Zr2Ag in Immm was studied in DFT-r2SCAN, where its unit-cell volume (Z = 2) equals 127.8 Å³ and its volume per atom equals 21.30 Å³.

Within r2SCAN+rVV10, CsScSe4 in P4/nbm is found to have a volume of the conventional unit cell of 326.2 Å³ and a number of formula units Z of 2.